## monoclinic Re₂OCl₈ in C2/m
r2SCAN+rVV10 results
Re-projected spin moment magnitude from a calculation with spin-orbit coupling: 0.67 μB

## monoclinic URh₂Na₂S₆ in C2/m
DFT-r2SCAN results
U-projected spin moment magnitude from a calculation with spin-orbit coupling: 1.58 μB

## hexagonal Sn₂Sc₆Si in P6̄2m
DFT-r2SCAN results
Sc-projected spin moment magnitude from a calculation with spin-orbit coupling: 0.53 μB
net spin magnetisation including spin-orbit coupling: 5.80 μB per formula unit

## monoclinic U₂MgRb₂S₆ in C2/m
r2SCAN+rVV10 results
U-projected spin moment magnitude from a calculation with spin-orbit coupling: 1.78 μB
net spin magnetisation including spin-orbit coupling: 3.77 μB per formula unit

## hexagonal Pu₃K₅O₁₂ in P6̄2m
r2SCAN+U results
Pu-projected spin moment magnitude from a calculation with spin-orbit coupling: 1.51 μB
net spin magnetisation including spin-orbit coupling: 4.67 μB per formula unit

## trigonal IrBiYO₆ in P3̄1c
DFT-r2SCAN results
Ir-projected spin moment magnitude from a calculation with spin-orbit coupling: 0.95 μB
O-projected spin moment magnitude from a calculation with spin-orbit coupling: 0.14 μB

## hexagonal VCsI₃ in P6₃/mmc
r2SCAN+U+rVV10 results
V-projected spin moment magnitude from a calculation with spin-orbit coupling: 2.66 μB

## orthorhombic PuMgPb₂O₈ in Cmmm
DFT-r2SCAN results
Pu-projected spin moment magnitude from a calculation with spin-orbit coupling: 1.84 μB

## orthorhombic Np₂UO₆ in Immm
r2SCAN+U results
U-projected spin moment magnitude from a calculation with spin-orbit coupling: 1.59 μB
Np-projected spin moment magnitude from a calculation with spin-orbit coupling: 2.56 μB
net spin magnetisation including spin-orbit coupling: 7.63 μB per formula unit

## rhombohedral PuUO₄ in R3̄m
r2SCAN+U results
U-projected spin moment magnitude from a calculation with spin-orbit coupling: 1.50 μB
Pu-projected spin moment magnitude from a calculation with spin-orbit coupling: 3.62 μB
net spin magnetisation including spin-orbit coupling: 5.73 μB per formula unit

## rhombohedral PuBa₂Li₂O₆ in R3̄m
DFT-r2SCAN results
Pu-projected spin moment magnitude from a calculation with spin-orbit coupling: 0.00 μB

## Ce2PuHf3N6 in C2/m
DFT-r2SCAN results
Ce-projected spin moment magnitude from a calculation with spin-orbit coupling: 0.45 μB
Pu-projected spin moment magnitude from a calculation with spin-orbit coupling: 4.21 μB